Computed values

Crystal, Space group, Method, Magnetic moment per formula unit [μB]
Ti4ON3, Pm-3m, PBE, 0.00